Simulation summary

tetragonal Co2Pd2AsP (space group P4mm)
functional: r²SCAN
unscreened free-electron (Drude) plasma energy: 2.53 eV
lowest bare plasma energy over all polarisations: 2.44 eV
position of the lowest plasmon resonance: 18.55 eV
solar absorptance of an opaque sample: 48 %
visible light transmission (VLT) through a 10 nm film: 27 %
width of the photon-energy range with hyperbolic dispersion: 0.00 eV

cubic MgTiIrGa (space group F-43m)
functional: DFT-LDA
CBM effective mass: 0.84 m₀